DFT results

NaInSe2 (R-3m) | optB88-vdW | unit cell volume (hexagonal axes, Z = 3) 294.2 Å³ | volume per atom 24.52 Å³
MgZn2Se2Te (Cm) | PET-OMat-S (machine-learned potential) | unit cell volume 320.9 Å³ | number of formula units Z 2
DyNiPtO4 (P21/c) | r2SCAN+U | unit-cell volume (Z = 4) 320.3 Å³
Mn2FeCo (P4mm) | r2SCAN meta-GGA | cell volume (8 atoms) 98.56 Å³ | volume per atom 12.32 Å³
CaTiO2S (P4/mmm) | GGA-PBE | unit cell volume (Z = 1) 75.10 Å³ | volume per atom 15.02 Å³
Ge2MoO7 (P2_1/m) | r2SCAN+rVV10 | cell volume V 249.2 Å³ | number of formula units Z 2
Hg2Al (P2_1/m) | PET-OMAD-S (machine-learned potential) | unit cell volume (6 atoms) 125.8 Å³ | volume per atom 20.97 Å³
MgTc (Pm-3m) | DFT-LDA | unit cell volume 29.92 Å³ | number of atoms in the cell 2 | volume per atom 14.96 Å³